Simulation summary

Formula, Space group, System, Functional, Remark, Result, measured
intermetallic LaNiPtGa₂ (001) surface, "P4/nmm, tetragonal", Ga termination above 2 Ni, r2SCAN, -, work function Φ 4.58 eV, -
TlInMnSnI6, R3, -, LDA, -, formation enthalpy -0.88 eV atom⁻¹, -
cesium holmium cadmium telluride CsHoCdTe₃, "Cmcm, orthorhombic", "zirconium dopant on a holmium site (ZrHo), in the growth that favours it most", r2SCAN+rVV10 with HSE06 band edges, -, formation energy at the VBM for charge state +1 -0.58 eV; formation energy at the VBM for charge state 0 0.57 eV; formation energy at the VBM for charge state -1 2.49 eV, -
intermetallic HfMnAu₆, "C2/m, monoclinic", -, r2SCAN + SOC, -, theoretical maximum energy product 28 kJ/m³; spin magnetisation 0.38 T, -
ScNi5, Cmmm, -, PBEsol, -, frequency of the lowest Γ-point optical mode (negative values denote imaginary frequencies) 147.7 1/cm, -
barium strontium chloride Ba₂SrCl₆, "P-62m, hexagonal", +3% shear strain between [1-100] and [0001], r2SCAN, -, frequency of the lowest Γ-point optical mode (negative values denote imaginary frequencies) 54.40 1/cm; average high-frequency dielectric constant 3.099; orientationally averaged refractive index in the long-wavelength limit 1.760, -
yttrium aluminum silicide Y₂AlSi₃, "Imm2, orthorhombic", -, PET-OMat-S (machine-learned potential), -, frequency of the lowest Γ-point optical mode (negative values denote imaginary frequencies) 88.31 1/cm, -
K2Tl2CrCl6, C2/m, -, r2SCAN+U+rVV10, -, dNN(Cr–Cl) 2.42 Å; dNN(Tl–Cl) 2.99 Å; dNN(K–Cl) 3.06 Å, -
ZnIn₂Te₂Se₂, "P1, triclinic", -, r2SCAN+rVV10 shifted to the HSE06 gap, -, principal index of refraction at λ = 589 nm with vibration direction 54° from c 3.19; refractive index for 589 nm light polarised at an angle of 33° to the a-axis 3.21; refractive index at 589 nm for light polarized at 38° to b 3.28, -
rubidium ytterbium cadmium arsenide Rb₂YbCdAs₂, "P-4m2, tetragonal", -, r2SCAN+rVV10 shifted to the HSE06 gap, -, n(E ⊥ c) at 589 nm 2.46; real part of the refractive index for E ∥ c at 589 nm 2.53, -
Li₇O₂Cl₃, "I4/mmm, tetragonal", -, r2SCAN, -, theoretical energy band gap 5.88 eV, -
VPt12Zn3, P4/mmm, -, r2SCAN, "metallic, and in good metals electrons carry most of the heat", bulk/shear modulus ratio 2.67; longitudinal sound velocity vL 4.45 km/s; transverse elastic wave velocity vt 2.22 km/s; mean sound velocity vm 2.49 km/s; θD 303 K; minimum lattice thermal conductivity 0.82 W/(m K), -
MgAlBO₄, "Pnma, orthorhombic", -, Boltzmann equation in r2SCAN, -, "coherence fraction κC/(κP + κC) at 300 K from r2SCAN BTE calculations 2.90 %; ratio of maximum to minimum directional lattice thermal conductivity at 300 K from the Boltzmann transport equation with the r2SCAN functional 1.98; r2SCAN phonon thermal conductivity κph in the direction of poorest heat conduction at 300 K 11.84 W/(m K); ⟨Γ/ω⟩ (phonon BTE, r2SCAN, 300 K) 0.95 %; average κL at 300 K (BTE, r2SCAN) 19.04 W/(m K)", -
CsScP₂SeS₆, "C2, monoclinic", -, r2SCAN+rVV10, -, effective mass of electrons normal to the (100) plane 0.55 m_e; conduction-band effective mass along b 0.74 m_e; electron effective mass along the c axis 9.4 m_e, -
TlSbH₂Cl₈, "P-1, triclinic", -, r2SCAN+rVV10, -, averaged Tl self-IFC 19 N/m; averaged Sb self-IFC 322 N/m; averaged H self-IFC 143 N/m; averaged Cl self-IFC 103 N/m, -
Co₂SiP, "P2₁/c, monoclinic", -, r2SCAN, -, N(EF) 0.17 per eV per atom, -
MnVP₂O₇, "C2, monoclinic", -, r2SCAN+U, -, μ_Mn 4.27 μB; μ_V -2.27 μB, -
In0.1875Al0.8125As0.875Sb0.125/In0.4375Ga0.5625As on InP(001), -, -, HSE06 + SOC, -, conduction band lineup (second layer measured from the first layer) -0.805 eV; valence band lineup (first layer measured from the second layer) -0.245 eV; theoretical bandgap of the first layer 1.677 eV; theoretical bandgap of the second layer 0.627 eV, -
CuC6H8O4·2H2O, P-1, -, r2SCAN+rVV10, -, elastic tensor component C45 -12.0 GPa; elastic tensor component C46 7.4 GPa; elastic tensor component C56 -6.6 GPa, -
Ca(N₂H₄)₂(BH₄)₂, "C2/m, monoclinic", -, r2SCAN+rVV10, -, electron DOS effective mass 1.1 m_e; Nc at 300 K 2.9e+19 cm^-3; energy of the next conduction band above the lowest one 0.23 eV; hole effective mass mh* 3.1 m_e; hole density-of-states effective mass 5.8 m_e; effective density of states at the valence band edge at 300 K 3.5e+20 cm^-3, -
niobium nickel carbide Nb₃NiC, "Cmcm, orthorhombic", -, r2SCAN, -, interband contribution to ε2 at 0.5 eV 79; interband contribution to ε2 at 0.75 eV 61; interband contribution to ε2 at 1 eV 37; interband contribution to ε2 at 1.25 eV 34; interband contribution to ε2 at 1.5 eV 32; interband contribution to ε2 at 2 eV 23, -
BaIn2, P6/mmm, -, MS-B86bl, -, average volume per atom 36.7 Å³ per atom, -
BaSr₂RuSb₂O₆, "P3m1, trigonal", "+3% biaxial strain in the (0001) plane, other dimensions held", PBEsol+DMFT, -, largest screened d-shell local moment in the paramagnetic phase 0.047 μB; highest instantaneous on-site magnetic moment of the d electrons 0.991 μB; quasiparticle mass renormalization 1.036, -
La2HfSe5, Pnma, -, r2SCAN, -, "c-axis hole mass mh,c 0.34 m_e; hole effective mass along [010] 0.51 m_e; mh* (∥ a) 1.2 m_e", -
GaAl3N2As2, P3m1, -, HISS, -, theoretical energy band gap 0.00 eV, -
LaSiBO₅, "P3₁, trigonal", silicon-on-boron antisite (SiB), r2SCAN with HSE06 band edges, -, photoluminescence linewidth at 300 K for recombination of a valence-band hole with the defect in charge state -1 0.86 eV, -
C₁₂H₁₆Cl₄N₂Pd, "C2/m, monoclinic", -, r2SCAN+rVV10, -, electron DOS effective mass 10 m_e; Nc at 300 K 8e+20 cm^-3; energy of the next conduction band above the lowest one 0.48 eV; hole effective mass mh* 33 m_e; hole density-of-states effective mass 23 m_e; effective density of states at the valence band edge at 300 K 2.9e+21 cm^-3, -
scheelite-type lead tungstate, "I4₁/a, tetragonal", -, r2SCAN, -, bulk modulus K 76 GPa, bulk modulus 67 GPa
intermetallic La₅Ag₂In, "I4/mcm, tetragonal", -, r2SCAN, "metallic, and in good metals electrons carry most of the heat", bulk/shear modulus ratio 2.97; longitudinal sound velocity vL 2.98 km/s; transverse elastic wave velocity vt 1.44 km/s; mean sound velocity vm 1.61 km/s; θD 152 K; minimum lattice thermal conductivity 0.33 W/(m K), -
zircon (ZrSiO₄), -, nitrogen dopant on an oxygen site (NO), r2SCAN with HSE06 band edges, -, "ZPL position for electron capture by a center of charge 0 3.93 eV; relaxation energy for electron capture in charge state 0 1.10 eV; average phonon energy for electron capture in charge state 0 71 meV; lower bound on the Huang–Rhys factor S for electron capture in charge state 0 15.6; classical NMP barrier (e⁻ capture, initial charge state 0) 1.81 eV; vertical emission energy for radiative electron capture by the 0 state 2.83 eV", -
Cd₂MgSTe₂, "I-4m2, tetragonal", -, LDA, -, average volume per atom 29.8 Å³ per atom, -
FeGeOS, "P2₁2₁2₁, orthorhombic", -, r2SCAN, -, Bader partial charge averaged over Fe sites 1.08 e; Bader partial charge averaged over Ge sites 1.21 e; Bader partial charge averaged over O sites -1.30 e; Bader partial charge averaged over S sites -1.00 e, -